Computed values

Co9Ni2Si26 (P-3m1, no. 164) by r²SCAN -> net magnetic moment μ 0.0 Bohr magnetons per atom